La(CN2)F (Cmcm)
functional: r2SCAN meta-GGA
electron Fröhlich coupling constant: 2.99
binding energy of the electron polaron: 156 meV
polaronic electron mass: 1.8 m_e
hole Fröhlich parameter αh: 3.03
hole-polaron binding energy Eb: 156 meV
polaron mass for holes: 1.8 m_e

hexagonal Na3Sb
functional: r2SCAN+rVV10 and r2SCAN
electron Fröhlich coupling constant: 0.552
binding energy of the electron polaron: 11 meV
polaronic electron mass: 0.13 m_e
hole Fröhlich parameter αh: 1.80
hole-polaron binding energy Eb: 35 meV
polaron mass for holes: 2.6 m_e

SrScO(AsO4) (C2/c)
functional: r2SCAN meta-GGA
electron Fröhlich coupling constant: 2.49
binding energy of the electron polaron: 155 meV
polaronic electron mass: 0.85 m_e
mean polar LO phonon energy: 60 meV

ilmenite LiNbO3
functional: r2SCAN meta-GGA
electron Fröhlich coupling constant: 5.52
hole Fröhlich parameter αh: 3.89
hole-polaron binding energy Eb: 324 meV
mean polar LO phonon energy: 79 meV